First-principles data

Formula; Symmetry; Functional; Result
Ba₂LuO₃F; P4/nmm, tetragonal; SevenNet-l3i5+D3(BJ) (machine-learned potential); "volume of the unit cell 253.5 Å³; number of formula units Z 2"
Ba₂AlO₄; I4/mmm, tetragonal; GGA-PBEsol; "volume of the unit cell 199.9 Å³; number of atoms in the cell 14"
BaSrTl₄S₄; P2/m, monoclinic; r²SCAN+rVV10+SOC; "volume of the unit cell 296.0 Å³; number of atoms in the cell 10"
Eu₃BeON₂; P4/mmm, tetragonal; r²SCAN; volume of the unit cell (7 atoms) 110.7 Å³
Nb2CoNiSi2; R-3m; GGA-PBEsol; "volume of the unit cell (hexagonal axes, 18 atoms) 270.3 Å³; volume per atom 15.01 Å³"
Zr₂AgAuZn₂; Amm2, orthorhombic; SevenNet-0 (machine-learned potential); "volume of the unit cell 221.3 Å³; number of atoms in the cell 12"
Nb₂CrFe; P4/mmm, tetragonal; r²SCAN; "volume of the unit cell 58.68 Å³; number of formula units Z 1"
cubic InN; -; PBE+D3; "volume of the unit cell 125.9 Å³; number of formula units Z 4"